crystal  symmetry  method  volume [Å³ per atom]
trigonal CdZnS2  P3m1  SevenNet-0 (machine-learned potential)  23.1